Rh4YO8 (R-3m) by DFT (r2SCAN) => ⟨q_Bader⟩(Y) 2.25 e, ⟨q_Bader⟩(Rh) 1.39 e, ⟨q_Bader⟩(O) -0.98 e
Mn3Pt12Si (P4/mmm) by DFT (r2SCAN) => ⟨q_Bader⟩(Mn) 1.12 e, ⟨q_Bader⟩(Pt) -0.37 e, ⟨q_Bader⟩(Si) 1.01 e
C9H6O (P212121) by r2SCAN+rVV10 => ⟨q_Bader⟩(C) 0.06 e, ⟨q_Bader⟩(O) -1.19 e
Zr(SO4)2·4H2O (Fddd) by r2SCAN+rVV10 => ⟨q_Bader⟩(Zr) 2.86 e, ⟨q_Bader⟩(H) 0.66 e, ⟨q_Bader⟩(S) 4.12 e, ⟨q_Bader⟩(O) -1.37 e
Ba2Br3Cl (P-4m2) by r2SCAN+rVV10 => ⟨q_Bader⟩(Ba) 1.60 e, ⟨q_Bader⟩(Br) -0.79 e, ⟨q_Bader⟩(Cl) -0.83 e
MgRu2As2 (I4/mmm) by DFT (r2SCAN) => ⟨q_Bader⟩(Mg) 1.63 e, ⟨q_Bader⟩(Ru) -0.49 e, ⟨q_Bader⟩(As) -0.32 e
C20H28N8Na2NiO6 (P-1) by r2SCAN+rVV10 => ⟨q_Bader⟩(Na) 0.90 e, ⟨q_Bader⟩(Ni) 1.38 e, ⟨q_Bader⟩(C) 0.72 e, ⟨q_Bader⟩(O) -1.26 e, ⟨q_Bader⟩(N) -1.41 e, ⟨q_Bader⟩(H) 0.05 e
Ni3TiY2Ge4 (P-4m2) by DFT (r2SCAN) => ⟨q_Bader⟩(Y) 1.73 e, ⟨q_Bader⟩(Ti) 1.29 e, ⟨q_Bader⟩(Ni) -0.62 e, ⟨q_Bader⟩(Ge) -0.73 e
TaCs3S4 (Pnma) by r2SCAN+rVV10 => ⟨q_Bader⟩(Cs) 0.82 e, ⟨q_Bader⟩(Ta) 2.05 e, ⟨q_Bader⟩(S) -1.13 e
La2CuRhO6 (P-1) by r2SCAN+U => ⟨q_Bader⟩(La) 2.17 e, ⟨q_Bader⟩(Cu) 1.22 e, ⟨q_Bader⟩(Rh) 1.55 e, ⟨q_Bader⟩(O) -1.18 e
Sn6Au2Co (P21/c) by DFT (r2SCAN) => ⟨q_Bader⟩(Co) -0.32 e, ⟨q_Bader⟩(Au) -0.86 e, ⟨q_Bader⟩(Sn) 0.34 e
C3H9N9O2 (P21) by r2SCAN+rVV10 => ⟨q_Bader⟩(C) 1.21 e, ⟨q_Bader⟩(H) 0.37 e, ⟨q_Bader⟩(O) -0.60 e, ⟨q_Bader⟩(N) -0.64 e